| formula | symmetry | system | method | specific surface energy [J/m²] |
|---|---|---|---|---|
| MgRuO4(010) surface | P2/c | top layer 4 O, then 2 Ru | r2SCAN | 0.78 |
| AlB15As8P8(10-1) surface | C2 | - | r2SCAN | 1.75 |
| Cd2ZnS3 | Imm2 | (132) surface | r2SCAN | 0.48 |
| YMo6Se8(01-12) surface | R-3 | top layer Se, then a half-occupied layer of Se and Mo | r2SCAN | 0.58 |
| KTlSe3(110) surface | Cmc21 | film 18.0 angstroms in thickness | HSE06 | 0.13 |
| CoPt2(110) surface | I4/mmm | film 9.6 angstroms in thickness | PBEsol | 2.52 |
| C18H20CuN4O6(1-11) surface | P-1 | top layer H, then OH4 | r²SCAN+rVV10 | 0.17 |
| Cs2PbTe3(011) surface | Pnma | - | r²SCAN+rVV10 | 0.24 |
| Ni2TiO4(100) surface | Fd-3m | - | r²SCAN+U | 1.55 |
| C5H10N7NaO2 | P-1 | (101) surface, ending in H2O over N | r²SCAN+rVV10 | 0.23 |
| P4Se5(102) surface | Pna21 | - | r²SCAN+D4 | 0.17 |
| HoMnSi(001) surface | Pnma | top layer Ho, then Si | r2SCAN | 1.62 |
| LiNi4Al3(110) surface | P4/mmm | NM calculation | r2SCAN | 1.67 |
| CaZn2As2 | P-3m1 | (0001) surface | r²SCAN+rVV10 | 0.67 |
| SrTaF7 | P21/m | (010) surface, 10.8 Å film | PET-MAD-S 1.6+D3(BJ) (machine-learned potential) | 0.41 |
| Cu2HgSiSe4(001) surface | I-42m | - | r²SCAN+rVV10 | 0.43 |